Simulation summary

InGaP2 in C2/m, No. 12 / r²SCAN (remark: doubtful) / average high-frequency dielectric constant: 11.35 / long-wavelength refractive index n_∞ averaged over polarisation directions: 3.369